Task: estimate the r2SCAN+U result for SrCrF5 in C2/c.
Answer: shear modulus μ 26.7 GPa, Young's modulus of elasticity 71.1 GPa, negative ratio of transverse to axial strain 0.33, density 3.55 g/cc, bulk modulus (K) 69.1 GPa and universal anisotropy index A^U 8.6

Task: estimate the DFT (r2SCAN) result for MnCo2Ga3 in P4/mmm.
Answer: D(E) averaged from about 0.2 eV below to about 0.2 eV above EF 0.401 states/eV per atom, spin polarization ratio near the Fermi energy -24.22 % and largest local magnetic moment (spin contribution) 3.299 Bohr magnetons

Task: estimate the hybrid DFT (HSE06) result for Rb substituting for Ba in BaPt3Cu2 in P6/mmm (1 in 6).
Answer: D(E) averaged from about 0.4 eV below to about 0.4 eV above EF 0.290 states/eV per atom

Task: estimate the r2SCAN+rVV10 result for orthorhombic Ca2ZnSb2 in Pnma.
Answer: bulk modulus 39 GPa

Q: What does r2SCAN and r2SCAN+rVV10 give for hexagonal Cs3In2Br9 in P63/mmc?
A: The highest longitudinal-optic (LO) polar mode frequency is 223 cm⁻¹.

Task: estimate the DD-r2SCANH result for rhombohedral Sc4In3N7 in R3m ([0001] axis strained uniaxially by -1.5%).
Answer: computed bandgap 2.00 eV

Task: estimate the r2SCAN + SOC result for α-GeSe in Pnma (remark: The undoped crystal's own electrons and holes change the coefficient by 10 μV/K or more up to 10¹⁸ per cm³ at 900 K, and the second set's often at heavier doping and lower temperature too. Those values hang on the gap, and on giving electrons and holes the same relaxation time. r2SCAN usually makes a gap too narrow. HSE06 gives these bands a gap of 1.34 eV).
Answer: σ/τ at zero doping and T = 600 K 0.00045 ×10¹⁸ per Ω m s and σ/τ at zero doping and T = 900 K 0.026 ×10¹⁸ per Ω m s

Task: estimate the DFT (r2SCAN) result for hexagonal TiRuP in P-62m.
Answer: g(EF) 0.90 per eV per atom